DFT results

Crystal & Space group & System & Functional & Remark & Result & expt. \\
\hline
Fm-3m SrSe(100) on Fm-3m RbH(100) & - & - & r²SCAN+rVV10 with HSE06 band edges & - & valence offset (film less substrate) 0.104 eV; conduction offset (film less substrate) -0.858 eV & - \\
CuAu2FrSe2 & C2/m, No. 12 & +1% uniaxial deformation along [010] & PBEsol & - & lowest optical phonon at the zone centre (negative if imaginary) 34.27 cm⁻¹ & - \\
SrTmNpO6 & P-31c & - & r²SCAN shifted to the HSE06 gap & 4f levels left out & onset of direct absorption at 1 per μm 3.30 eV; calculated onset above band gap 0.09 eV; onset of direct absorption at 10 per μm 4.22 eV; direct absorption at 589 nm 0.00 per μm; efficiency of an ideal solar cell 0.5 μm thick by direct absorption 2.0 % & - \\
CoNiTa4 & I422, No. 97 & - & LDA & - & density of states within about 0.2 eV of the Fermi level 0.930 states/eV per atom & - \\
Ba2PdAl & R3m & - & r²SCAN+rVV10 & - & exfoliation energy 33.7 meV/Å²; exfoliation energy 146 meV/atom; layer states at Fermi level 0.81 per eV per atom; layer work function 2.59 eV; layer net moment 0.21 μB per formula unit & - \\
MgS & F-43m, No. 216 & P on the S site (PS) & r²SCAN with HSE06 band edges & - & unpaired electrons (charge +3) 0.00; unpaired electrons (charge +1) 0.00; unpaired electrons (charge 0) 1; unpaired electrons (charge -1) 0.00 & - \\
Tm & - & (001) slab, ~8 Å thick, outermost Tm replaced by La & PBEsol & doubtful & density of states within about 0.2 eV of the Fermi level 4.314 states/eV per atom; spin polarisation near the Fermi level -45.45 % & - \\
RhErSr3O6 & R-3c, No. 167 & - & r²SCAN shifted to the HSE06 gap & 4f levels left out & onset of direct absorption at 1 per μm 4.21 eV; calculated onset above band gap 0.11 eV; onset of direct absorption at 10 per μm 4.35 eV; direct absorption at 589 nm 0.00 per μm; efficiency of an ideal solar cell 0.5 μm thick by direct absorption 0.0 % & - \\
Ti4RhIr & P4/mmm & - & r²SCAN & metallic, and in good metals electrons carry most of the heat & electronic thermal conductivity by Wiedemann Franz at 300 K 70 W/(m K); bulk over shear modulus 1.84; longitudinal sound speed 5.98 km/s; transverse sound speed 3.36 km/s; mean sound speed 3.74 km/s; Debye temperature 449 K; minimum lattice thermal conductivity 1.2 W/(m K) & - \\
Hg2GeBi4 & Pm, No. 6 & - & r²SCAN+rVV10 & - & volume 32 Å³/atom & - \\
Si3N4 glass & - & Mn on the Si site (MnSi), mean across sites & HSE06 & this method failed its lab check in oxides; a learned potential made the glass & effective correlation energy U (charge 0) 1.02 eV; effective correlation energy U (charge -1) 1.22 eV & - \\
gamma-GeSe & P63mc & - & HSE06 + spin-orbit coupling & - & undoped Seebeck coefficient (a, 300 K) -272 μV/K; undoped Seebeck coefficient (a, 600 K) -166 μV/K; undoped Seebeck coefficient (a, 900 K) -134 μV/K; undoped Seebeck coefficient (c, 300 K) 66 μV/K; undoped Seebeck coefficient (c, 600 K) 30 μV/K & - \\
InAu7Ge2 & I4/mmm, No. 139 & - & r²SCAN & - & mean Bader charge (Au) -0.29 e; mean Bader charge (In) 0.93 e; mean Bader charge (Ge) 0.56 e & - \\
Np3LiCs3Se8 & R-3m, No. 166 & - & r²SCAN+rVV10 & - & mean Bader basin volume (Cs) 38.4 Å³; mean Bader basin volume (Li) 4.3 Å³; mean Bader basin volume (Np) 20.5 Å³; mean Bader basin volume (Se) 38.4 Å³ & - \\
MoCuS2 & P2/c, No. 13 & - & r²SCAN+rVV10 & - & largest atomic moment 1.09 μB; magnetisation 0.00 T; lead of parallel spins over the best other order -113 meV per magnetic atom & - \\
Bi7O5F11 & C2, No. 5 & CB electrons & r²SCAN + spin-orbit coupling & - & Seebeck coefficient at 600 K (doping 1e+18 per cm³) -698 μV/K; Seebeck coefficient at 600 K (doping 1e+19 per cm³) -500 μV/K; Seebeck coefficient at 600 K (doping 1e+20 per cm³) -304 μV/K; Seebeck coefficient at 600 K (doping 1e+21 per cm³) -122 μV/K & - \\
InAsS4 & I-4, No. 82 & As self-interstitial (As_i) & r²SCAN+rVV10 with HSE06 band edges & further charges may be stable & transition level above valence band (+3/+2) 0.46 eV; transition level below conduction band (+3/+2) 2.47 eV; transition level above valence band (+2/+1) 1.00 eV; transition level below conduction band (+2/+1) 1.93 eV; transition level above valence band (+1/0) 1.31 eV; transition level below conduction band (+1/0) 1.62 eV & - \\
NiRhP & P-62m, No. 189 & (10-10)-oriented surface, 20.4-Å-thick slab & HSE03 & - & work function 4.9 eV & - \\
Pu2LiNaS4 & Cmcm, No. 63 & - & HSE06 & - & calculated least direct gap 2.14 eV & - \\
Ca3SeS2 & P-3m1, No. 164 & missing Ca atom (VCa), 1a (0, 0, 0) & r²SCAN with HSE06 band edges & - & zero phonon line (electron capture at charge -1) 2.42 eV & - \\
Al4V3 & Immm, No. 71 & - & HSE06 & - & calculated band gap 0.0 eV & - \\
MoCaO4 & I4_1/amd, No. 141 & (110)-oriented surface, terminated by 2 O over CaMo & r²SCAN & - & filled surface states above valence top 0.26 eV; tensile surface stress averaged over directions 1.1 N/m & - \\
BaAl2P2 & P21/c & - & r²SCAN & - & nearest neighbours (Al–P) 2.41 Å; nearest neighbours (Ba–P) 3.20 Å & - \\
Pd2RuLa6 & P2_1/c, No. 14 & - & r²SCAN & - & plasma frequency 1.77 eV; rms Fermi velocity 1.96 ×10⁵ m/s; resistivity times mean free path 33.4 ×10⁻¹⁶ Ω m²; lowest plasma frequency 1.61 eV; highest plasma frequency 1.93 eV; resistivity times mean free path along best axis 28.1 ×10⁻¹⁶ Ω m² & - \\
WCaO4 & I4_1/a, No. 88 & uniaxial [001] strain of +2%, laterally clamped & PBEsol & - & lowest optical phonon at the zone centre (negative if imaginary) 73.85 cm⁻¹; mean electronic relative permittivity 3.864; long-wavelength refractive index (mean over directions) 1.966; birefringence (extraordinary less ordinary index) 0.021 & unstrained WCaO4 (scheelite, I41/a): electronic permittivity 3.65 (in the basal plane), size of the birefringence 0.016 (single crystal, at 589 nm); unstrained WCaO4 (tetragonal, I41/a): refractive index 1.9263 (at 589 nm, 302 K) \\
kyawthuite (BiSbO4) & - & - & r²SCAN & - & specific heat at 300 K 0.294 J/(g K) & - \\
Rb3CoNO3Cl4 & Pnma, No. 62 & - & r²SCAN+U & - & hole mass (along a) 2.9 m_e & - \\
TiLiNO & Pmmn, No. 59 & - & HSE06 & - & lattice constant a 2.953 Å; lattice constant b 4.042 Å; lattice constant c 6.040 Å; density 3.907 g/cm³; mean distance to the nearest neighbour 2.007 Å & - \\
CoSc6Sb2 & P-62m, No. 189 & - & r²SCAN & - & states at the Fermi level per eV per atom of its element (Sc 3d) 0.72; states at the Fermi level per eV per atom of its element (Co 3d) 0.26; states at the Fermi level per eV per atom of its element (Sb 5s) 0.008; states at the Fermi level per eV per atom of its element (Sb 5p) 0.065 & - \\
BaSiTeO6 & P-31c, No. 163 & - & r²SCAN & - & field gradient Vzz (Te) 2.93 ×10²¹ V/m²; field gradient's asymmetry (Te) 0.00; field gradient Vzz (O) 10.1 ×10²¹ V/m²; field gradient's asymmetry (O) 0.62; quadrupole coupling size (O) 6.27 MHz; highest NQR line (O) 1.76 MHz & - \\
Pd2TmSi2 & I4/mmm, No. 139 & - & r²SCAN & - & mean phonon frequency (Tm) 88 cm-1; mean phonon frequency (Pd) 132 cm-1; mean phonon frequency (Si) 306 cm-1 & - \\
ordered Mg0.5Zn0.5Se & Pmn2_1, No. 31 & temp. 600 K & r²SCAN+rVV10 & - & lattice thermal conductivity (a) 6.0 W/(m K); lattice thermal conductivity (b) 5.3 W/(m K); lattice thermal conductivity (c) 5.5 W/(m K) & - \\